DFT results

[PET-OMat-S+D3(BJ) (machine-learned potential)] ZnCs₂SiTe₄ in I4̄2m, #121: unit cell volume (Z = 2) = 570.5 Å³, volume per atom = 35.65 Å³
[r²SCAN+SOC] Hg₂Zr₃Hf in P4mm, #99: unit cell volume = 132.3 Å³, number of formula units Z = 1
[DFT (r2SCAN)] Mg₂₃La₆C in Fm3̄m, #225: unit cell volume = 3076 Å³, number of atoms in the cell = 120
[PET-OMat-S (machine-learned potential)] Ni₂CaSi₂ in I4/mmm, #139: unit cell volume (10 atoms) = 153.2 Å³
[DFT (r2SCAN)] Sr₃Ba₃Sb₂N₂ in R3̄m, #166: unit cell volume (hexagonal axes) = 922.5 Å³, number of atoms in the cell = 30
[SCAN+rVV10] CdCaK₂P₂ in P4̄m2, #115: unit cell volume (Z = 1) = 163.4 Å³
[DFT (r2SCAN)] AgPd in P3m1: unit cell volume = 63.95 Å³, number of atoms in the cell = 4, volume per atom = 15.99 Å³
[DFT (r2SCAN)] TbS₂H in P2₁/m, #11: unit cell volume = 154.3 Å³, number of formula units Z = 2, volume per atom = 19.29 Å³
[DFT (LDA)] SnZr₄C₂As in P6̄m2, #187: unit cell volume = 131.6 Å³, number of formula units Z = 1
[DFT (PBEsol)] Ir₂NpGe₂ in I4/mmm, #139: unit cell volume (10 atoms) = 172.6 Å³, volume per atom = 17.26 Å³
[AM05] BaPbP in P-6m2: unit cell volume = 94.32 Å³, number of atoms in the cell = 3
[PET-OMat-S (machine-learned potential)] 2H-barium manganite in P6₃/mmc, #194: unit cell volume = 144.1 Å³, number of atoms in the cell = 10, volume per atom = 14.41 Å³